DFT results

r2SCAN+rVV10 predicts that K2Cu3S2I (space group R-3m) has a net magnetization of 0.00 μB per atom.